Computed values

MACE-MPA-0 (machine-learned potential) run on FeCuRbTe2 (I-4m2, #119) (remark: not the ground state) finished: B_0 = 24 GPa
DFT (PBEsol) run on Pd2YAs2 (P-3m1, #164) finished: lowest zone-center optical phonon frequency (negative if imaginary) = 90.42 1/cm, ρ_ab (phonon-limited, 300 K) = 25.84 micro-ohm cm, ρ_ph(300 K) along c = 26.72 micro-ohm cm, electron-phonon coupling constant λ = 0.445, conduction-electron mean free path at 300 K = 5.995 nm
r2SCAN meta-GGA run on RhPtO4 (I4_1md, #109) finished: magnetization M = 0.1 Bohr magnetons per atom
r2SCAN+rVV10 run on MoRuIn2Se6 (R-3m, #166) finished: formation energy = -0.4 eV atom⁻¹
HSE06 hybrid DFT run on ErCsS2 (R-3m, #166), +2.4% (0001) biaxial strain finished: magnetization M = 0.8 Bohr magnetons per atom
r2SCAN meta-GGA run on MgMn3Rh4 (Pmmm) finished: average volume per atom = 14 Å3/atom
r2SCAN meta-GGA run on IrAuS2 (R-3m, #166) finished: highest polar longitudinal optical phonon frequency = 410 1/cm
r2SCAN+rVV10 run on Cu2BaP2Se6 (P-1, #2) finished: Cu quadrupolar coupling magnitude = 25.0 MHz, highest Cu NQR frequency = 13.3 MHz, EFG V_zz (P) = -0.96 ×10²¹ V/m², electric field gradient asymmetry η at the phosphorus nucleus = 0.66